Calculated properties

Formula & Symmetry & Case & Functional & Result \\
\hline
hexagonal SnGaLa & P6/mmm, hexagonal & - & DFT (PBEsol) & density of states within about 0.2 eV of the Fermi level 0.363 states/eV per atom \\
hexagonal Al3Li2NiY3 & P-62m, hexagonal & - & vdW-DF-cx & density of states within about 0.2 eV of the Fermi level 0.967 states/eV per atom; largest spin moment on one atom 0.000 μB \\
Hf3Ti2In3 & Immm & +3.6% shear strain between [001] and [100] & N12 & density of states within about 0.2 eV of the Fermi level 0.845 states/eV per atom \\
tetragonal CuTi2Ge & P4/mmm, tetragonal & in the Ti2CuSn lattice & r2SCAN+SOC & density of states within about 0.2 eV of the Fermi level 0.946 states/eV per atom \\
Co4HfNbSi4 & Cmmm & +1.6% uniaxial strain along [100] & optB86b-vdW & density of states within about 0.2 eV of the Fermi level 0.518 states/eV per atom \\
(10-10)-oriented trigonal Sn7In2 surface & P-31m, trigonal & film 14.8 angstroms in thickness & DFT-LDA & density of states within about 0.2 eV of the Fermi level 0.455 states/eV per atom \\
tetragonal Ag2CuMg3 & P4/mmm, tetragonal & in the Mg3AuAg2 lattice & HSE06 hybrid DFT & density of states within about 0.2 eV of the Fermi level 0.280 states/eV per atom \\
Rh4NiCu & P3m1 & -1.6% uniaxial strain along [0001] & DFT (PBEsol) & density of states within about 0.2 eV of the Fermi level 1.502 states/eV per atom; spin polarisation near the Fermi level -4.29 %; largest spin moment on one atom 0.698 μB; energy relative to the unstrained cell 3.186 meV/atom; uniaxial stress, positive in tension -4.978 GPa \\